| Compound | Symmetry | Method | Bulk modulus K calculated within the RPA [GPa] |
|---|---|---|---|
| Sc2ZrN3 | P-3m1 | the RPA on the bulk modulus (on r2SCAN's orbitals) | 231 |
| monoclinic CuAlTeS | Cc | the RPA on the bulk modulus (on r2SCAN's orbitals) | 66.3 |